Computed values

- Sc₆CuAl₅ [Cmmm, no. 65]: r²SCAN EFG tensor eigenvalue Vzz for Cu 0.12 ×10²¹ V/m², copper electric field gradient (EFG) asymmetry parameter 0.54, Cu NQCC (absolute value) 0.620 MHz, max. NQR freq. (Cu) 0.325 MHz
- HfNbCAs [P63mc]: r²SCAN EFG tensor eigenvalue Vzz for Hf 3.67 ×10²¹ V/m², hafnium electric field gradient (EFG) asymmetry parameter 0.00, Hf NQCC (absolute value) 299 MHz, max. NQR freq. (Hf) 64.1 MHz, EFG tensor eigenvalue Vzz for Nb -2.21 ×10²¹ V/m², niobium electric field gradient (EFG) asymmetry parameter 0.00
- SrRuO3 [P63mc]: r2SCAN shifted to the HSE06 gap n(0) 2.72, ε∞ 7.43, birefringence in the long-wavelength limit 1.511, birefringence at a wavelength of 589 nm 1.528, optical absorption edge at 1 μm⁻¹ (direct transitions only) 1.91 eV, theoretical absorption threshold measured from the band-gap energy 0.61 eV
- Ba₂EuReO₆ [I4/m, no. 87]: r²SCAN real part of the dielectric function at 633 nm 3.3, imaginary part of the dielectric function at 633 nm 0.03
- NdNi2As2 [P4/nmm]: r²SCAN worst-axis ρ0λ 32.5 ×10⁻¹⁶ Ω m²
- MgNb₂Ru₄Sn [R3̄m, no. 166]: HSE theoretical minimum direct energy gap 0.64 eV, theoretical band gap including spin-orbit coupling 0.18 eV
- TiNbPd₄ [Pmmm, no. 47]: r²SCAN Nb NQCC (absolute value) 28.4 MHz, max. NQR freq. (Nb) 4.63 MHz
- LaS₅ [Cmcm, no. 63], (023) surface: r2SCAN+D4 (remark: perhaps lowered by a distortion) γ_surf 0.11 J/m2
- Y4AgIn3 [Im-3m]: phonons alone in r2SCAN, at 300 K electronic mean free path ℓ at T = 300 K 4.4 nm
- Li2FeInO4 [I-4m2]: r2SCAN+U, with HSE06's ε∞ highest Γ-point phonon frequency including LO–TO splitting 709 1/cm, zero-frequency birefringence 0.957
- La2AgScSe5 [Cmc21]: r2SCAN+rVV10 shifted to the HSE06 gap n(0) 3.01, ε∞ 9.07, refractive index at 589 nm 3.31, birefringence in the long-wavelength limit 0.058, birefringence at a wavelength of 589 nm 0.205, optical absorption edge at 1 μm⁻¹ (direct transitions only) 1.26 eV
- Y₆ScTe₈ [Fm3̄m, no. 225]: r2SCAN+rVV10 wavelength at the reflectance minimum 600 nm, reflectance at the dip 12 %
- NaTiCl2F2 [C2/c]: r2SCAN+U energy above the ground-state hull 39 meV/atom, ρ 2.52 g/cm³
- TiW [Fd3̄m, no. 227], dilute Mn solute: r²SCAN (remark: it replaces Ti) solution energy at the solubility limit 0.21 eV, relaxation volume ΔV_rel -3.8 Å³ per solute atom, solute magnetic moment -3.2 μ_B
- Mg2Si [Fm-3m]: r²SCAN largest phonon frequency in the Brillouin zone 354 1/cm, highest LO phonon frequency at Γ 354 1/cm, mean vibrational frequency 231 1/cm, Debye temp. (from avg. phonon frequency) 442 K, largest phonon band gap 0 1/cm, zero-point energy correction 42.9 meV/atom [experimental value: zone-centre LO phonon 350 cm⁻¹ (300 K, free-carrier Drude term subtracted, dispersive Fourier reflection spectroscopy), Debye temperature 450 K (300 K)]
- Ba2Gd(CO3)2F3 [Pbcn]: r²SCAN energy above the ground-state hull 0.0 meV/atom, crystal binding energy relative to isolated atoms 6.10 eV atom⁻¹, ρ 5.13 g/cm³